Computed values

Task: estimate the r²SCAN shifted to the HSE06 gap result for Li2YPuO6 in R-3.
Answer: direct absorption edge (α = 1 μm⁻¹) 3.39 eV, computed absorption onset relative to the band gap 0.09 eV, direct absorption edge (α = 10 μm⁻¹) 3.53 eV, α<sub>dir</sub>(589 nm) 0.00 per μm and photovoltaic efficiency limit of a 0.5 μm film from direct optical transitions 1.7 %

Task: estimate the r²SCAN+U result for Ca<sub>3</sub>MnO<sub>4</sub> in C2/m, no. 12.
Answer: maximum phonon wavenumber 558 cm-1, highest zone-center longitudinal optical phonon frequency 558 cm-1, phonon band centre 287 cm-1, Debye temperature from the mean lattice vibrational frequency 551 K, largest gap in the phonon spectrum 0 cm-1 and ZPE 53.5 meV per atom

Task: estimate the DFT (r2SCAN) result for Sc<sub>6</sub>GaAs<sub>2</sub>S<sub>3</sub> in C2/m, no. 12.
Answer: electron occupation of the 4s subshell per arsenic atom 1.6, centroid of the occupied As 4s PDOS (E<sub>F</sub> = 0) -11.48 eV, electron occupation of the 4p subshell per arsenic atom 4.0, centroid of the occupied As 4p PDOS (E<sub>F</sub> = 0) -3.30 eV, electron occupation of the 3p subshell per sulfur atom 4.8 and centroid of the occupied S 3p PDOS (E<sub>F</sub> = 0) -5.16 eV

Q: What does DFT (r2SCAN) give for HfTiC in P3m1?
A: The Drude plasma energy ħΩ_p is 3.58 eV, the rms Fermi velocity ⟨v_F²⟩^(1/2) is 3.63 ×10⁵ m/s, the λ × ρ<sub>0</sub> is 14.8 ×10⁻¹⁶ Ω m², the lowest plasma frequency ω<sub>p</sub> is 2.57 eV, the maximum plasma frequency is 3.99 eV and the resistivity scaling figure of merit ρλ for the best axis is 12.0 ×10⁻¹⁶ Ω m².

Task: estimate the hybrid DFT (HSE06) result for Na2SeI6 in R-3.
Answer: computed band gap 2.32 eV

Task: estimate the r²SCAN+rVV10 result for AlCrSe<sub>3</sub> in P2<sub>1</sub>/m, no. 11.
Answer: average on-site plus induced spin moment μ<sub>s</sub> per Cr 3 μ_B

Q: What does DFT (r2SCAN) give for YScCr2B8 in Pmc21?
A: The electric field gradient (EFG) V<sub>zz</sub> at yttrium nuclei is -3.22 ×10²¹ V/m², the EFG asymmetry parameter η at the Y site is 0.52, the electric field gradient (EFG) V<sub>zz</sub> at scandium nuclei is -1.54 ×10²¹ V/m², the EFG asymmetry parameter η at the Sc site is 0.42, the modulus of the scandium nuclear quadrupole coupling e²Qq/h is 8.20 MHz and the max. NQR freq. (Sc) is 1.73 MHz.

Q: What does DFT (PBEsol) give for calcium orthovanadate in C2/m, no. 12?
A: The lowest q = 0 optical phonon frequency ν<sub>opt</sub> (minus sign if imaginary) is -51.98 cm-1, the average ε<sub>∞</sub> is 3.997 and the direction-averaged n(0) is 1.999.
In experiments on Ca3V2O8 (R3c), the refractive index is 1.89 (single crystal).

Q: What does DFT (r2SCAN) give for ordered AuAlS<sub>0.5</sub>Se<sub>1.5</sub> in C2, no. 5?
A: The density is 6.294 g/cm3, the average nearest-neighbor distance ⟨d<sub>NN</sub>⟩ is 2.376 angstrom, the cell length a is 11.94 angstrom, the lattice constant b is 6.036 angstrom, the length of lattice vector c is 6.052 angstrom and the conventional unit cell angle β is 119.9 deg.

Q: What does r²SCAN+rVV10 give for Cmcm HfSi2(021) on I4/m Nb5Se4(110)?
A: The W<sub>sep</sub> is 1.20 J m⁻², the minimum atom–atom distance between film and substrate is 2.49 angstrom and the contact potential V<sub>c</sub> is 1.12 eV.

Task: estimate the r²SCAN+SOC result for ordered SnSe<sub>0.5</sub>S<sub>0.5</sub> in Pmn2<sub>1</sub>, no. 31 (remark: The undoped crystal's own electrons and holes change the coefficient by 10 μV/K or more up to 10¹⁸ per cm³ at 900 K, and the second set's often at heavier doping and lower temperature too. Those values hang on the gap, and on giving electrons and holes the same relaxation time. r2SCAN usually makes a gap too narrow. HSE06 gives these bands a gap of 1.01 eV).
Answer: S<sub>a</sub> (undoped, 600 K) 9 μV/K, S<sub>a</sub> (undoped, 900 K) 49 μV/K, S<sub>b</sub> (undoped, 600 K) -873 μV/K, S<sub>b</sub> (undoped, 900 K) -679 μV/K, intrinsic Seebeck coefficient along the c axis at 600 K -214 μV/K and intrinsic Seebeck coefficient along the c axis at 900 K -177 μV/K

Task: estimate the DFT (r2SCAN) result for Ta2WCr in P4/mmm.
Answer: electric field gradient (EFG) V<sub>zz</sub> at tungsten nuclei 1.57 ×10²¹ V/m², EFG asymmetry parameter η at the W site 0.00, electric field gradient (EFG) V<sub>zz</sub> at chromium nuclei -0.50 ×10²¹ V/m², EFG asymmetry parameter η at the Cr site 0.00, modulus of the chromium nuclear quadrupole coupling e²Qq/h 1.80 MHz and max. NQR freq. (Cr) 0.898 MHz

Task: estimate the DFT (r2SCAN) result for SrMnS2 in P21/c.
Answer: cell volume per atom 23.3 Å³/atom

Q: What does r²SCAN+rVV10 give for BaSeS2 in P-421m (remark: without LO-TO splitting)?
A: The ω<sub>max</sub>(Γ) is 365 cm-1.

Q: What does G0W0+BSE give for SrMg2TeO6 in R-3?
A: The binding energy of the first direct exciton is 1.290 eV, the energy of the lowest optically active exciton is 5.843 eV and the BSE refractive index at 589 nm is 1.807.

Task: estimate the DFT (r2SCAN) result for Ba<sub>3</sub>Pd<sub>2</sub>Zn<sub>2</sub> in Immm, no. 71.
Answer: phonon energy at 50% accumulation of the 77 K electrical resistivity 7.2 meV

Q: What does r²SCAN+rVV10 shifted to the HSE06 gap give for RbNa<sub>2</sub>Ag<sub>3</sub>As<sub>2</sub> in R-3m, no. 166?
A: The computed absorption onset relative to the band gap is 0.02 eV, the direct absorption edge (α = 10 μm⁻¹) is 1.83 eV, the α<sub>dir</sub>(589 nm) is 18 per μm and the photovoltaic efficiency limit of a 0.5 μm film from direct optical transitions is 30.9 %.

Task: estimate the r²SCAN+rVV10 result for Tl<sub>5</sub>Nb<sub>2</sub>S<sub>4</sub>Br<sub>9</sub>(101) in Immm, no. 71.
Answer: γ<sub>surf</sub> 0.22 J m⁻²

Task: estimate the DFT (r2SCAN) result for YCoCdZn<sub>3</sub> in R3m, no. 160 (remark: the magnetic order is undecided).
Answer: max. atomic moment 0.75 μ_B, magnetization 0.00 T, Fermi-level spin polarization magnitude 0.00 % and E(lowest non-FM order) − E(FM) -0.9 meV per magnetic atom

Task: estimate the DFT (r2SCAN) result for SrBOF3 in P21/c.
Answer: Fröhlich α (electrons) 4.50, stabilisation energy of the electron polaron 221 meV, electron-polaron mass m<sub>pol</sub> 1.7 m_e and average ħω_LO 46 meV

Q: What does a dielectric-dependent hybrid+SOC give for β-In<sub>0.25</sub>Ga<sub>1.75</sub>O<sub>3</sub>/β-AlGaO<sub>3</sub> on a (010) β-Al<sub>0.5</sub>Ga<sub>1.5</sub>O<sub>3</sub> substrate?
A: The conduction band lineup (β-AlGaO<sub>3</sub> measured from β-In<sub>0.25</sub>Ga<sub>1.75</sub>O<sub>3</sub>) is 1.39 eV, the computed band gap of β-In<sub>0.25</sub>Ga<sub>1.75</sub>O<sub>3</sub> is 4.89 eV and the computed band gap of β-AlGaO<sub>3</sub> is 6.26 eV.

Q: What does DFT (r2SCAN) give for Al<sub>2</sub>B<sub>2</sub>P<sub>3</sub>As in P3m1, no. 156 (+3% shear strain between [0001] and [11-20])?
A: The lowest q = 0 optical phonon frequency ν<sub>opt</sub> (minus sign if imaginary) is 69.26 cm-1.

Q: What does DFT (r2SCAN) give for Mg<sub>3</sub>V<sub>2</sub>Al<sub>18</sub>(110) in Fd-3m, no. 227 (outermost layer 1.5 Al (out of 5 Al), subsurface half a layer of MgV, 2 Al, 3.5 Al (out of 5 Al) and Mg<sub>2</sub>VAl<sub>4</sub>)?
A: The γ<sub>surf</sub> is 1.36 J m⁻².

Task: estimate the DFT (PBEsol) result for GaVO4 in I-4 (at 4 GPa) (remark: doubtful: it relaxed to a cell whose proportions differ from the given one's by over 8%).
Answer: lowest q = 0 optical phonon frequency ν<sub>opt</sub> (minus sign if imaginary) 139.3 cm-1